First-principles data

cubic carbon (C) [Fd-3m] / GGA-PBEsol / unit cell volume: 44.93 Å³ / number of atoms in the cell: 8
triclinic Mn₇As₁₀O₁₈Br₈ [P-1] / r2SCAN+U+rVV10 / unit cell volume: 784.3 Å³ / number of atoms in the cell: 43 / volume per atom: 18.24 Å³